First-principles data

[DFT-r2SCAN] La₂IrCu (#123): DOS at the Fermi level (SOC included) = 0.69 per eV per atom, E_coh with spin-orbit coupling = 4.89 eV atom⁻¹
[r²SCAN+rVV10] Y₃TeSe₂ (#164): DOS at the Fermi level (SOC included) = 0.51 per eV per atom
[DFT-r2SCAN] Ca₂MnIr₃Ga₄ (#115): DOS at the Fermi level (SOC included) = 0.48 per eV per atom
[DFT-r2SCAN] ScAu2Sn (Cmcm): DOS at the Fermi level (SOC included) = 0.27 per eV per atom